Computed values

Calculations on K2Li2PaSe4 [C2/m] with r2SCAN+rVV10 yield a band centre from the valence band top (filled shells, Se 4p) of -2.89 eV.